| crystal | space group | theory | bulk modulus [GPa] |
|---|---|---|---|
| MgSrBaAs2 | Cmc2_1 | SG4 | 40 |
| PtSc2S | Cmcm | r2SCAN meta-GGA | 115 |